## Na5LiB6O12 in C2, compare: mixture
PBEsol against the same mixture relaxed again results
PBEsol energy relative to the mixture of competing phases: 49 meV/atom